DFT results

crystal  symmetry  system  functional  remark  result
Ta3RuRh2  Imma  -  r2SCAN  -  volume-normalized absorption cross section of a small nanosphere in water (400–700 nm) 9.7 μm²/μm³; volume-normalized absorption cross section of a small nanosphere in water (700–1350 nm) 6.1 μm²/μm³
HfB₂(101̄1) grown on MgO(100)  -  -  r2SCAN+rVV10  this method failed a lab check: work of separation  work of separation W_sep 1.23 J m-2
ZnV₃  Pm3̄n, cubic  (100)-oriented surface  PBEsol  -  surface energy per unit area 2.53 J m-2
Zn₃PdMg  P2₁/m, monoclinic  -  r2SCAN  -  volume-normalized absorption cross section of a small nanosphere in water (400–700 nm) 15 μm²/μm³; volume-normalized absorption cross section of a small nanosphere in water (700–1350 nm) 2.6 μm²/μm³
Sn₃SrTe₄  P4/mmm, tetragonal  hole carriers  r2SCAN + spin-orbit coupling  The undoped crystal's own electrons and holes change the coefficient by 10 μV/K or more up to 10¹⁸ per cm³ at 600 K and up to 10¹⁹ at 900 K, and the second set's often at heavier doping and lower temperature too. Those values hang on the gap, and on giving electrons and holes the same relaxation time. r2SCAN usually makes a gap too narrow. HSE06 gives these bands a gap of 0.29 eV  max. power factor/τ (T = 300 K) 14 ×10¹⁰ W/(m K² s); max. power factor/τ (T = 600 K) 30 ×10¹⁰ W/(m K² s); max. power factor/τ (T = 900 K) 50 ×10¹⁰ W/(m K² s)
NaFe₃Al₆Si₆O₃₀B₃F  R3m, rhombohedral  -  r2SCAN+U  -  DOS effective mass md* of the conduction band 15 m0; 300 K effective density of conduction-band states NC 1.4e+21 per cm³; CB1–CB2 separation within the CBM spin channel 0.08 eV; energy of the opposite-spin conduction band minimum above the CBM 0.08 eV; mdh* 11 m0; VB effective density of states at 300 K 9.6e+20 per cm³
PtZnSr₂O₆  C2/m, monoclinic  -  r2SCAN  -  closest Pt–O contact distance 1.95 Å; closest Zn–O contact distance 2.04 Å; closest Sr–O contact distance 2.50 Å
SnZrS₄  P2/m, monoclinic  -  r2SCAN+D3(BJ)  -  min. optical phonon freq. at Γ (imag. as negative) 45.18 cm-1
Pt₂Ir₃Co₂  Cmmm, orthorhombic  -  r2SCAN  -  total magnetic moment per atom 0.00 μB per atom
Mo₂NbTe₄Se₂  R3m, rhombohedral  -  r2SCAN+rVV10  -  average partial charge on niobium by Bader partitioning 1.54 e; average partial charge on molybdenum by Bader partitioning 0.67 e; average partial charge on tellurium by Bader partitioning -0.32 e; average partial charge on selenium by Bader partitioning -0.81 e
Ga₃FeMg₂  Cmcm, orthorhombic  (110)-oriented surface, 9.0 Å film  PBEsol  -  N(E) within ~0.2 eV of EF 0.439 states/eV per atom; spin polarization near EF -19.22 %; maximum local spin moment 1.764 Bohr magnetons
W₂V₂BiSmO₁₂  Pc, monoclinic  -  r2SCAN+U  without scattering by spins  lattice thermal conductivity along the a axis at 300 K from the Boltzmann transport equation with r2SCAN+U 4.10 W/m-K; lattice contribution to the thermal conductivity along b at 300 K (Peierls–Boltzmann equation, r2SCAN with a Hubbard U correction) 2.61 W/m-K; lattice thermal conductivity along the c axis at 300 K (BTE, r2SCAN+U) 3.12 W/m-K; phonon thermal conductivity κph in the direction where it is highest, from the Boltzmann equation with r2SCAN+U at 300 K 4.11 W/m-K; κl,avg (300 K, isotopically pure, BTE, r²SCAN+U) 3.29 W/m-K
AsS2  C2  -  DSH  -  calculated direct gap Eg,dir 2.756 eV
TiSr₃GeO₇  I4mm, tetragonal  -  r2SCAN  -  E_f -2.99 eV atom⁻¹
C₂₁H₁₆OS  P1̄, triclinic  -  r2SCAN+rVV10  -  magnitude of the S quadrupole coupling constant 45.1 MHz; highest NQR transition frequency for S 24.1 MHz
ordered Cd₀.₅Zn₀.₅GeP₂  I4̄, tetragonal  at 600 K  r2SCAN  -  phonon thermal conductivity along the a axis 8.7 W/m-K; phonon thermal conductivity along b 8.7 W/m-K; κ_lat (c axis) 8.6 W/m-K
ordered Mg₀.₂₅Cd₀.₂₅Zn₀.₅O  I4̄2m, tetragonal  -  r2SCAN  signs depend on the cell's orientation  purely electronic Pockels coefficient r41 3.01 pm/V; purely electronic Pockels coefficient r63 3.00 pm/V
Cs₂TeO₂F₄  I4/mmm, tetragonal  -  SevenNet-l3i5 (machine-learned potential)  -  E_f -2.12 eV atom⁻¹
Ga2Ge2AsTe  R-3m  -  HSE06  -  calculated Eg (direct) 1.08 eV
SnCdPb₂Te₄  Cmme, orthorhombic  -  PET-OMat-S (machine-learned potential)  -  incompressibility 40 GPa
MgPd6Cu  P4/mmm  -  r2SCAN  metallic, and in good metals electrons carry most of the heat  Pugh's ductility index (B/G) 3.68; longitudinal sound velocity 4.60 km s⁻¹; S-wave velocity VS 2.05 km s⁻¹; vm 2.31 km s⁻¹; characteristic Debye temperature Θ 282 K; minimum lattice thermal conductivity 0.81 W/m-K
K4Tl3Cl8  C2/m  -  r2SCAN+rVV10  -  E_f -1.68 eV atom⁻¹
Mn₁₂Ti  P4̄m2, tetragonal  -  r2SCAN  -  modulus of elasticity in shear 60.9 GPa; elastic modulus 140 GPa; Poisson's ratio (μ) 0.15; crystallographic density Dx 6.05 g/cc; B 67.4 GPa; universal elastic anisotropy index 0.28
Ca3MnI8  R-3m  -  r2SCAN+U+rVV10  -  energy above hull (E_hull) 12 meV per atom; crystallographic density Dx 4.24 g/cc; SOC-corrected formation energy -1.568 eV atom⁻¹